formula, symmetry, functional, remark, result
Ba5Hf4Zr2O17, Cmmm, HSE06, -, cell volume V (Z = 2) 810.9 Å³; volume per atom 14.48 Å³
MgPbO2, Amm2, MACE-MPA-0+D3(BJ) (machine-learned potential), -, volume of the conventional unit cell (Z = 2) 114.9 Å³
NbTa2C3, I4/mmm, RPBE, -, volume of the conventional unit cell 136.6 Å³; number of atoms in the cell 12
TiNbO4, Cmmm, optB88-vdW+U, -, volume of the unit cell (12 atoms) 136.5 Å³; volume per atom 11.38 Å³
CrVWO6, P4_2nm, r2SCAN+rVV10, -, volume of the conventional unit cell (Z = 2) 186.3 Å³
Ga5BP6, P3m1, PET-OMat-S (machine-learned potential), -, unit cell volume 231.4 Å³; number of formula units Z 1; volume per atom 19.28 Å³
Rb3YF6, I4/mmm, PBEsol, -, volume of the unit cell (20 atoms) 466.4 Å³
BaYO(BO3), P-6, r²SCAN, -, volume of the conventional unit cell (7 atoms) 101.5 Å³
NaTlAu2I4, I222, LDA, -, cell volume (16 atoms) 523.3 Å³
SnPb2S3, P-3m1, LDA, -, volume of the conventional unit cell (Z = 1) 144.3 Å³; volume per atom 24.05 Å³
InGaAs2, P3m1, LDA, -, unit cell volume 100.7 Å³; number of formula units Z 1
Si2Bi2Se, P-1, r2SCAN+rVV10, -, volume of the conventional unit cell 1158 Å³; number of formula units Z 8
LaLuCu2O4, P-3m1, SCAN, -, unit cell volume (8 atoms) 129.8 Å³
AlBP2, P-4m2, PET-OMat-S (machine-learned potential), -, volume of the unit cell 64.18 Å³; number of atoms in the cell 4
CdMn2SiO6, P-3m1, PET-OMat-S (machine-learned potential), not the ground state, unit cell volume 114.8 Å³; number of atoms in the cell 10; volume per atom 11.48 Å³
GeH2·NH3·H2O, P2_1, r2SCAN+rVV10, -, volume of the unit cell 192.8 Å³; number of formula units Z 2